Simulation summary

| Formula | Space group | Functional | Result |
|---|---|---|---|
| In4NAs3 | R3m | DFT (LDA) | unit cell volume (hexagonal axes, 24 atoms) 576.6 Å³ |
| Sc2Au4Al3 | Cmce | DFT-r2SCAN | unit cell volume 643.3 Å³; number of atoms in the cell 36 |